First-principles data

We ran PBEsol on YRu$_2$Zn$_3$ [P6/mmm] and found that its cell volume V is 96.37 Å³, its number of atoms in the cell is 6 and its volume per atom is 16.06 Å³.
We ran r2SCAN on Y2Co4GaGe3 [P-4m2] and found that its cell volume V (10 atoms) is 158.1 Å³.
When In$_3$Ga$_5$N$_8$ [Pm] is calculated with GFN1-xTB (tight binding), the cell volume V is 229.6 Å³, the number of formula units Z is 1 and the volume per atom is 14.35 Å³.
We ran r2SCAN on Zn$_6$Al$_{10}$B [R3m] and found that its cell volume V (hexagonal axes) is 767.6 Å³ and its number of atoms in the cell is 51.